[AM05] KF (space group Fm-3m): TO phonon frequency at Γ = 162 cm-1; vs lab value: zone-centre TO phonon = 189.7 cm⁻¹ (300 K)